Computed values

We ran r²SCAN + spin-orbit coupling on β-GaS in P63/mmc and found that its undoped conductivity over relaxation time (900 K) is 8.8e-05 ×10¹⁸ per Ω m s.
When a S–F defect pair (S_O–F_i) in monoclinic hafnium oxide is calculated with HSE06 (remark: S_O–F_i(+6) can rearrange into a lower defect; S_O–F_i(+6) may not be converged; S_O–F_i(+5) can rearrange into a lower defect; the host may rearrange around S_O–F_i(+5); S_O–F_i(+5) may not be converged; S_O–F_i can rearrange into a lower defect), the transition level above valence band (+6/+5) is 0.36 eV and the transition level below conduction band (+6/+5) is 5.33 eV.
When RhNb5Te12 in C2/m, No. 12 is calculated with r²SCAN+rVV10, the mean Bader basin volume (Rh) is 17.6 Å³, the mean Bader basin volume (Nb) is 15.4 Å³ and the mean Bader basin volume (Te) is 33.0 Å³.
We ran r2SCAN on Cu2PSe3 in Imm2, No. 44 and found that its interband ε2 (0.5 eV) is 5.1, its interband ε2 (0.75 eV) is 13, its interband ε2 (1 eV) is 7.7, its interband ε2 (1.25 eV) is 4.6, its interband ε2 (1.5 eV) is 3.5 and its interband ε2 (2 eV) is 7.1.
When pentalithium gallate (Li5GaO4) in Pmmn, No. 59 is calculated with r²SCAN shifted to the HSE06 gap, the onset of direct absorption at 1 per μm is 5.81 eV, the calculated onset above band gap is 0.04 eV, the onset of direct absorption at 10 per μm is 6.22 eV, the direct absorption at 589 nm is 0.00 per μm and the efficiency of an ideal solar cell 0.5 μm thick by direct absorption is 0.0 %.
We ran HSE06+D3 on BaV2O6·H2O in P212121, No. 19 and found that its isotropic shear modulus is 18.9 GPa, its isotropic Young's modulus is 48.5 GPa, its isotropic Poisson's ratio is 0.283, its elastic constant C11 is 66.3 GPa, its elastic constant C12 is 33.6 GPa and its elastic constant C13 is 26.7 GPa.
We ran r2SCAN on Cu3TeS3Cl in R3m, No. 160 and found that its mean on site force constant (Cu) is 53 N/m, its mean on site force constant (Te) is 156 N/m, its mean on site force constant (S) is 135 N/m and its mean on site force constant (Cl) is 63 N/m.
When weberite-type Ho3TaO7 (at a temperature of 300 K) is calculated with r2SCAN, the cubic forces at classical thermal displacements percent of harmonic is 14, the four phonon percent of heat carrying phonons scattering is 17 and the tunnelling percent of conductivity is 24.
We ran r2SCAN on Nd2InGa in P4/mmm and found that its spin polarisation near the Fermi level is 85.05 % and its largest spin moment on one atom is 3.192 μB.
When delta-vanadyl phosphate is calculated with r2SCAN, the hole mass (in the ab plane) is 26 m_e and the hole mass (along c) is 2.9 m_e.
When copper zinc silicon selenide (Cu2ZnSiSe4) in Pmn21, No. 31 is calculated with r2SCAN, the density is 5.28 g/cm³, the energy above competing phases is 2 meV/atom and the cohesive energy is 3.50 eV/atom. Experiment gives Cu2ZnSiSe4 (Pmn21) a density of 5.22 g/cm³ (orthorhombic wurtz-stannite, observed).
When LN-type zinc metastannate is calculated with HSE06, the calculated band gap is 3.21 eV. In experiments on it, the band gap is 3.4 eV.
We ran r²SCAN+rVV10 on barium ditelluride (BaTe2) in I4/mcm, No. 140 and found that its mean phonon frequency (Ba) is 83 cm-1 and its mean phonon frequency (Te) is 88 cm-1.
When ZnSiAsP in I212121, No. 24 is calculated with PBEsol, the lowest optical phonon at the zone centre (negative if imaginary) is 83.89 cm⁻¹.
We ran TM on TaCo4Au in F-43m (remark: doubtful) and found that its net moment is 0.73 μB per atom.
We ran r²SCAN with HSE06 band edges on a ZrB12/CdS(000-1) Schottky contact (remark: this method failed its lab check) and found that its electron barrier is -0.11 eV and its hole barrier is 2.28 eV.
When BaPr2PdO5 in P4/mbm is calculated with r2SCAN, the highest polar longitudinal frequency is 680 cm-1.
We ran r2SCAN on Mg2TiPt9 in P4/mmm, No. 123 and found that its electrons per atom (filled shells, Ti 3d) is 2.8, its band centre from the Fermi level (filled shells, Ti 3d) is -2.97 eV, its electrons per atom (filled shells, Pt 5d) is 9.0 and its band centre from the Fermi level (filled shells, Pt 5d) is -3.48 eV.
We ran r²SCAN+rVV10 on lead bromochloride (PbBrCl) in R-3m, No. 166 and found that its mean electron mass is 0.67 electron masses.
When Al3As2Sb in P3m1, No. 156 is calculated with r2SCAN, the lattice constant a is 4.132 Å, the lattice constant c is 10.15 Å, the density is 3.902 g/cm³ and the mean distance to the nearest neighbour is 2.492 Å.
We ran r²SCAN + spin-orbit coupling on electrons in monoclinic InSe in C2/m and found that its Seebeck coefficient at 900 K (doping 1e+18 per cm³) is -628 μV/K, its Seebeck coefficient at 900 K (doping 1e+19 per cm³) is -432 μV/K, its Seebeck coefficient at 900 K (doping 1e+20 per cm³) is -252 μV/K and its Seebeck coefficient at 900 K (doping 1e+21 per cm³) is -122 μV/K.
We ran PET-OMat-S (machine-learned potential) on Sc4SiGeS2 in I-4m2, No. 119 and found that its volume is 19.3 Å³ per atom.
We ran DD-r²SCANH with spin-orbit coupling on germylrubidium (RbGeH3) in R3m, No. 160 and found that its calculated band gap is 3.39 eV.
When SrAuZn2In in I4mm, No. 107 is calculated with r2SCAN, the states at the Fermi level is 0.48 per eV per atom.
When La3Si2O7Cl3 in P21, No. 4 is calculated with r2SCAN, the powder d is 0.97 pm/V, the largest d with pump and harmonic polarised alike is 1.75 pm/V and the Miller ratio is 0.056 pm/V.
When Cs4OI2 in I4/mmm, No. 139 is calculated with r²SCAN+rVV10, the energy of formation is -1.55 eV per atom.
We ran r2SCAN on Mg3Au4Ga in P4/mmm, No. 123 and found that its states at Fermi level with spin-orbit coupling is 0.25 per eV per atom.
When Pt2Au in I4/mmm is calculated with optB88-vdW, the density of states within about 0.2 eV of the Fermi level is 1.339 states/eV per atom and the mean Fermi velocity is 3.371 10⁵ m/s.
When ScVIr6 in P4/mmm, No. 123 (shear strain of +1.5% between the [100] and [001] directions) is calculated with PET-OMat-S (machine-learned potential), the energy relative to the unstrained cell is 2.197 meV/atom and the shear stress is 3.175 GPa.
We ran r2SCAN on HfCo2Al5 in I4/mmm, No. 139 and found that its states at Fermi level with spin-orbit coupling is 0.37 per eV per atom and its cohesive energy with spin-orbit coupling is 4.63 eV/atom.
When ScPdSb in P63mc is calculated with r2SCAN, the absorption of a small sphere in water (400 to 700 nm) is 10 μm²/μm³ and the absorption of a small sphere in water (700 to 1350 nm) is 3.5 μm²/μm³.
When RaPdI6 in R-3m, No. 166 is calculated with PET-MAD-S 1.6 (machine-learned potential), the energy of formation is -1.00 eV per atom.